Calculations on intermetallic BaScBi (space group I4/mmm, tetragonal) with r2SCAN+rVV10 yield a wavelength of the dip in reflectivity of 740 nm and a reflectance at the dip minimum of 30 %.

With HSE, we obtain for a random alloy of Y0.5Lu1.5O3 (space group Ia-3) a calculated SOC-corrected band gap of 5.21 eV, a calculated bowing constant of the band gap of 0.13 eV and a bowing parameter with spin-orbit coupling of 0.33 eV.